Formula; Symmetry; Theory; Result
Sr2ScWO6; P-1; r²SCAN+U shifted to the HSE06 gap; "principal refractive index at 589 nm (39° from a) 2.23; refractive index at 589 nm in a direction 39° from the b axis 2.35; principal refractive index at 589 nm (axis inclined 37° to c) 2.37"
Cu2TeI4; I4/m; r²SCAN+rVV10 shifted to the HSE06 gap; "ordinary-ray index of refraction at a wavelength of 589 nm 3.92; real part of the refractive index for E ∥ c at 589 nm 2.62"
monoclinic KLaCr₂O₈; P2₁/c; r²SCAN shifted to the HSE06 gap; "refractive index along the b axis at 589 nm 2.05; principal refractive index at 589 nm (32° from a) 2.09; principal refractive index at 589 nm (axis inclined 35° to c) 2.15"
orthorhombic CsTl₂MgF₅; Immm; r²SCAN shifted to the HSE06 gap; "n_a(589 nm) 1.82; refractive index along the b axis at 589 nm 1.78; real part of the refractive index for E ∥ c at 589 nm 1.76"
trigonal CsBaYCl₆; P3̄1c; r²SCAN+rVV10 shifted to the HSE06 gap; "ordinary-ray index of refraction at a wavelength of 589 nm 1.64; real part of the refractive index for E ∥ c at 589 nm 1.61"
rhombohedral Cs₂Pb(SeO₃)₂; R3̄m; r²SCAN shifted to the HSE06 gap with spin–orbit coupling; "ordinary-ray index of refraction at a wavelength of 589 nm 1.95; real part of the refractive index for E ∥ c at 589 nm 1.82"
monoclinic Ge₃As₂P; C2/m; r²SCAN+rVV10 shifted to the HSE06 gap; "refractive index at 589 nm normal to the bc plane 3.81; refractive index along the b axis at 589 nm 4.12; real part of the refractive index for E ∥ c at 589 nm 4.29"
Sr3GeS4; Pmn21; r²SCAN+rVV10 shifted to the HSE06 gap; "n_a(589 nm) 2.51; refractive index along the b axis at 589 nm 2.47; real part of the refractive index for E ∥ c at 589 nm 2.46"
Ga4Cr2O9; P-3c1; r²SCAN+U shifted to the HSE06 gap; "ordinary-ray index of refraction at a wavelength of 589 nm 2.05; real part of the refractive index for E ∥ c at 589 nm 2.04"
monoclinic K₃Tb₂ErO₆; C2/m; r²SCAN shifted to the HSE06 gap; "refractive index along c* at a wavelength of 589 nm 1.78; n_a(589 nm) 1.86; refractive index along the b axis at 589 nm 1.86"
triclinic Rb₂MnGeI₆; P1; r²SCAN+U+rVV10 shifted to the HSE06 gap; "principal refractive index at 589 nm (49° from a) 2.11; refractive index at 589 nm in a direction 13° from the b axis 2.14; principal refractive index at 589 nm (axis inclined 36° to c) 2.22"
double perovskite Ca₂MgIrO₆; -; r²SCAN shifted to the HSE06 gap; "principal refractive index at 589 nm (46° from a) 3.02; principal refractive index at 589 nm (axis inclined 19° to c) 3.08; refractive index at 589 nm in a direction 30° from the b axis 3.52"
triclinic BaO₆H₄; P1; r²SCAN shifted to the HSE06 gap; "principal refractive index at 589 nm (axis inclined 26° to c) 1.59; refractive index at 589 nm in a direction 34° from the b axis 1.61; principal refractive index at 589 nm (49° from a) 1.67"
tetragonal C₃H₂O₄; P4₁2₁2; r²SCAN+rVV10 shifted to the HSE06 gap; "ordinary-ray index of refraction at a wavelength of 589 nm 1.63; real part of the refractive index for E ∥ c at 589 nm 1.51"
MgSnVCl6; P-31c; r²SCAN+U shifted to the HSE06 gap; "ordinary-ray index of refraction at a wavelength of 589 nm 2.00; real part of the refractive index for E ∥ c at 589 nm 2.01"
rhombohedral Rb₃K₃MgBr₈; R3̄m; r²SCAN+rVV10 shifted to the HSE06 gap; "ordinary-ray index of refraction at a wavelength of 589 nm 1.63; real part of the refractive index for E ∥ c at 589 nm 1.62"
YScS2Br2; Pmm2; r²SCAN+rVV10 shifted to the HSE06 gap; "n_a(589 nm) 2.31; refractive index along the b axis at 589 nm 2.38; real part of the refractive index for E ∥ c at 589 nm 2.18"
LiCd2GaSe4; I-4; r²SCAN+rVV10 shifted to the HSE06 gap; "ordinary-ray index of refraction at a wavelength of 589 nm 2.62; real part of the refractive index for E ∥ c at 589 nm 2.60"
C16H11F3O; P-1; r²SCAN+rVV10 shifted to the HSE06 gap; "RI (λ = 589 nm, close to the ac-plane normal) 1.57; principal refractive index at 589 nm (16° from a) 1.89; principal refractive index at 589 nm (axis inclined 22° to c) 2.24"
monoclinic RaHgF₄; C2/c; r²SCAN shifted to the HSE06 gap; "refractive index at 589 nm nearly normal to the ab plane 1.59; refractive index along the b axis at 589 nm 1.61; principal refractive index at 589 nm (6° from a) 1.64"
orthorhombic CaBi₂Se₄; Cmcm; r²SCAN shifted to the HSE06 gap with spin–orbit coupling; "n_a(589 nm) 4.37; refractive index along the b axis at 589 nm 4.49; real part of the refractive index for E ∥ c at 589 nm 4.26"
triclinic C₁₁H₈N₄O₇; P1̄; r²SCAN+rVV10 shifted to the HSE06 gap; "principal refractive index at 589 nm (21° from a) 1.56; refractive index at 589 nm in a direction 29° from the b axis 2.12; principal refractive index at 589 nm (axis inclined 39° to c) 2.42"
trigonal LaHfSbO₆; P312; r²SCAN shifted to the HSE06 gap; "ordinary-ray index of refraction at a wavelength of 589 nm 1.95; real part of the refractive index for E ∥ c at 589 nm 1.89"
KBaUCl6; P-31c; r²SCAN+U shifted to the HSE06 gap; "ordinary-ray index of refraction at a wavelength of 589 nm 1.69; real part of the refractive index for E ∥ c at 589 nm 1.65"